DFT results

According to r2SCAN+rVV10, NaB2N2 (Pmc21) has an optical transmission window width above the lowest-energy plasmon of 2.82 eV, a width of the hyperbolic energy window of 1.88 eV, a chroma C* of 50, a L* colour parameter of 81, an a* (redness/greenness) of -6 and a b* (yellowness/blueness) of 50.
According to DFT-r2SCAN, BaSr3As2 (P-3m1) has an optical transmission window width above the lowest-energy plasmon of 0.24 eV, a width of the hyperbolic energy window of 0.47 eV, a chroma C* of 3, a L* colour parameter of 59, an a* (redness/greenness) of -1 and a b* (yellowness/blueness) of 2.
At the r2SCAN+rVV10 level, RbHfS2 (P63/mmc) shows an optical transmission window width above the lowest-energy plasmon of 0.53 eV, a width of the hyperbolic energy window of 1.23 eV, a chroma C* of 14, a L* colour parameter of 46, an a* (redness/greenness) of -6 and a b* (yellowness/blueness) of -12.
According to DFT-r2SCAN, Sr2ThS3 (C2/m) has an optical transmission window width above the lowest-energy plasmon of 0.00 eV, a width of the hyperbolic energy window of 0.00 eV, a chroma C* of 10, a L* colour parameter of 44, an a* (redness/greenness) of -8 and a b* (yellowness/blueness) of -6.
At the DFT-r2SCAN level, Ca2ThS3 (P4/nmm) shows an optical transmission window width above the lowest-energy plasmon of 0.00 eV, a width of the hyperbolic energy window of 0.85 eV, a chroma C* of 19, a L* colour parameter of 50, an a* (redness/greenness) of 15 and a b* (yellowness/blueness) of 12.
At the DFT-r2SCAN level, TaSeS (P63mc) shows an optical transmission window width above the lowest-energy plasmon of 0.63 eV, a width of the hyperbolic energy window of 0.35 eV, a b* (yellowness/blueness) of -3, a lowest plasma energy ħω_p over all polarisations of 0.80 eV and a visible light transmittance of a film 200 nm thick of 2 %.
At the DFT-r2SCAN level, hexagonal copper(II) selenide shows an optical transmission window width above the lowest-energy plasmon of 0.00 eV, a width of the hyperbolic energy window of 0.26 eV, a chroma C* of 21, a L* colour parameter of 63, an a* (redness/greenness) of -13 and a b* (yellowness/blueness) of 16.
At the DFT-r2SCAN level, LuHfN2 (I41/amd) shows an optical transmission window width above the lowest-energy plasmon of 0.37 eV, a width of the hyperbolic energy window of 0.00 eV, a chroma C* of 90, a L* colour parameter of 87, an a* (redness/greenness) of -4 and a b* (yellowness/blueness) of 90.
According to r2SCAN+rVV10, LiInI (Cmcm) has an optical transmission window width above the lowest-energy plasmon of 1.05 eV, a width of the hyperbolic energy window of 1.64 eV, a chroma C* of 7, a L* colour parameter of 78, an a* (redness/greenness) of -7 and a b* (yellowness/blueness) of 1.
According to DFT-r2SCAN, SrIn (Pm-3m) has an optical transmission window width above the lowest-energy plasmon of 10.37 eV, a width of the hyperbolic energy window of 0.00 eV, a chroma C* of 9, a L* colour parameter of 79, an a* (redness/greenness) of 6 and a b* (yellowness/blueness) of -7.
According to DFT-r2SCAN, LuY3Te4 (Pm-3m) has an optical transmission window width above the lowest-energy plasmon of 0.00 eV, a width of the hyperbolic energy window of 0.00 eV, a chroma C* of 50, a L* colour parameter of 65, an a* (redness/greenness) of 10 and a b* (yellowness/blueness) of 49.
According to DFT-r2SCAN, LiNiAl2 (Fm-3m) has an optical transmission window width above the lowest-energy plasmon of 0.00 eV, a width of the hyperbolic energy window of 0.00 eV, a chroma C* of 21, a L* colour parameter of 67, an a* (redness/greenness) of -10 and a b* (yellowness/blueness) of -18.
At the DFT-r2SCAN level, NaCa3F6 (R-3m) shows an optical transmission window width above the lowest-energy plasmon of 8.21 eV, a width of the hyperbolic energy window of 1.51 eV, a chroma C* of 24, a L* colour parameter of 33, an a* (redness/greenness) of 21 and a b* (yellowness/blueness) of -13.
According to DFT-r2SCAN, LiMgIrSn (F-43m) has an optical transmission window width above the lowest-energy plasmon of 0.00 eV, a width of the hyperbolic energy window of 0.00 eV, a chroma C* of 2, a L* colour parameter of 72, an a* (redness/greenness) of -1 and a b* (yellowness/blueness) of 1.
According to DFT-r2SCAN, Na2Li4Au3In3 (I-4m2) has an optical transmission window width above the lowest-energy plasmon of 0.00 eV, a width of the hyperbolic energy window of 0.00 eV, a chroma C* of 48, a L* colour parameter of 92, an a* (redness/greenness) of -12 and a b* (yellowness/blueness) of 46.
At the DFT-r2SCAN level, Li4H3 (R3m) shows an optical transmission window width above the lowest-energy plasmon of 2.45 eV, a width of the hyperbolic energy window of 1.52 eV, a chroma C* of 30, a L* colour parameter of 38, an a* (redness/greenness) of 30 and a b* (yellowness/blueness) of 1.
According to DFT-r2SCAN, MgZrS2 (P4/mmm) has an optical transmission window width above the lowest-energy plasmon of 0.00 eV, a width of the hyperbolic energy window of 0.43 eV, a chroma C* of 24, a L* colour parameter of 76, an a* (redness/greenness) of 3 and a b* (yellowness/blueness) of 24.
At the r2SCAN+rVV10 level, BaAcTe2 (P4/mmm) shows an optical transmission window width above the lowest-energy plasmon of 1.32 eV, a width of the hyperbolic energy window of 0.00 eV, a chroma C* of 20, a L* colour parameter of 37, an a* (redness/greenness) of -1 and a b* (yellowness/blueness) of -20.
At the DFT-r2SCAN level, SrCa3Pt (Pm-3m) shows an optical transmission window width above the lowest-energy plasmon of 0.00 eV, a width of the hyperbolic energy window of 0.00 eV, a chroma C* of 8, a L* colour parameter of 81, an a* (redness/greenness) of 7 and a b* (yellowness/blueness) of 5.
At the DFT-r2SCAN level, CuAuAl4 (I41/amd) shows an optical transmission window width above the lowest-energy plasmon of 0.00 eV, a width of the hyperbolic energy window of 0.00 eV, a chroma C* of 27, a L* colour parameter of 62, an a* (redness/greenness) of 16 and a b* (yellowness/blueness) of -22.
At the r2SCAN+rVV10 level, Ca3SbF4 (P4/mmm) shows an optical transmission window width above the lowest-energy plasmon of 1.34 eV, a width of the hyperbolic energy window of 2.13 eV, a chroma C* of 78, a L* colour parameter of 78, an a* (redness/greenness) of -7 and a b* (yellowness/blueness) of 77.
According to r2SCAN+rVV10, Li2PbBi (Fm-3m) has an optical transmission window width above the lowest-energy plasmon of 0.00 eV, a width of the hyperbolic energy window of 0.00 eV, a chroma C* of 1, a L* colour parameter of 95, an a* (redness/greenness) of -1 and a b* (yellowness/blueness) of 1.
According to DFT-r2SCAN, Ba2BrF2 (P4/nmm) has an optical transmission window width above the lowest-energy plasmon of 5.80 eV, a width of the hyperbolic energy window of 0.57 eV, a chroma C* of 7, a L* colour parameter of 28, an a* (redness/greenness) of 5 and a b* (yellowness/blueness) of -5.
At the r2SCAN+rVV10 level, AgTaNbS4 (P3m1) shows an optical transmission window width above the lowest-energy plasmon of 0.32 eV, a width of the hyperbolic energy window of 0.41 eV, a chroma C* of 7, a L* colour parameter of 63, an a* (redness/greenness) of 1 and a b* (yellowness/blueness) of -7.
At the r2SCAN+rVV10 level, Y2SbO2 (P-3m1) shows an optical transmission window width above the lowest-energy plasmon of 0.00 eV, a width of the hyperbolic energy window of 0.71 eV, a chroma C* of 37, a L* colour parameter of 71, an a* (redness/greenness) of -1 and a b* (yellowness/blueness) of 37.
According to DFT-r2SCAN, KCu2Se2 (I4/mmm) has an optical transmission window width above the lowest-energy plasmon of 0.42 eV, a width of the hyperbolic energy window of 0.13 eV, a chroma C* of 19, a L* colour parameter of 50, an a* (redness/greenness) of -12 and a b* (yellowness/blueness) of 15.
At the r2SCAN+rVV10 level, TlCu2Te2 (I4/mmm) shows an optical transmission window width above the lowest-energy plasmon of 0.00 eV, a width of the hyperbolic energy window of 0.15 eV, a chroma C* of 12, a L* colour parameter of 66, an a* (redness/greenness) of -3 and a b* (yellowness/blueness) of -11.
According to r2SCAN+rVV10, NaCaBe4As4 (Cmmm) has an optical transmission window width above the lowest-energy plasmon of 1.35 eV, a width of the hyperbolic energy window of 1.43 eV, a chroma C* of 14, a L* colour parameter of 48, an a* (redness/greenness) of -3 and a b* (yellowness/blueness) of -14.
According to r2SCAN+rVV10, NaLiSbBr4 (I-4m2) has an optical transmission window width above the lowest-energy plasmon of 1.08 eV, a width of the hyperbolic energy window of 2.23 eV, a chroma C* of 65, a L* colour parameter of 82, an a* (redness/greenness) of -16 and a b* (yellowness/blueness) of 63.
At the r2SCAN+rVV10 level, NeHg2SbF6 (P2/m) shows an optical transmission window width above the lowest-energy plasmon of 1.67 eV, a width of the hyperbolic energy window of 2.83 eV, a chroma C* of 5, a L* colour parameter of 65, an a* (redness/greenness) of 0.00 and a b* (yellowness/blueness) of 5.
At the r2SCAN+rVV10 level, KNa2Ni2N2 (Immm) shows an optical transmission window width above the lowest-energy plasmon of 0.19 eV, a width of the hyperbolic energy window of 2.97 eV, a chroma C* of 2, a L* colour parameter of 69, an a* (redness/greenness) of 2 and a b* (yellowness/blueness) of 0.00.
According to r2SCAN+rVV10, CaY2Te7 (Cmmm) has an optical transmission window width above the lowest-energy plasmon of 0.00 eV, a width of the hyperbolic energy window of 1.78 eV, a chroma C* of 27, a L* colour parameter of 66, an a* (redness/greenness) of 25 and a b* (yellowness/blueness) of 9.